Calculated properties

1. Y2Pt2Bi (space group P4/mbm): PET-OMAD-S (machine-learned potential) unit cell volume (Z = 2) 220.3 Å³
2. chromatite (calcium chromate): r2SCAN+rVV10 volume of the unit cell 322.3 Å³, number of formula units Z 4
3. Mn2VF6 (space group P-31m): r2SCAN+U cell volume (Z = 1) 113.4 Å³, volume per atom 12.60 Å³
4. Ta2Ru5ZnB2 (space group P4/mbm): r²SCAN cell volume (Z = 2) 254.0 Å³
5. β-gallium oxide: r²SCAN unit-cell volume (20 atoms) 210.0 Å³
6. C8H6S2 (space group P21/c): HSE06+D3 unit cell volume 383.5 Å³, number of formula units Z 2
7. Y2BeSi3 (space group P6/mmm): r²SCAN unit cell volume (12 atoms) 216.1 Å³, volume per atom 18.01 Å³
8. CdAsP (space group Pna21): r²SCAN cell volume (12 atoms) 303.0 Å³, volume per atom 25.25 Å³